Calculated properties

1. MgTi₃Fe₂Zn (Cmmm, orthorhombic): r²SCAN volume per atom 15.1 Å3/atom
2. MoIr3Al2 (P4/mmm): r²SCAN volume per atom 13.8 Å3/atom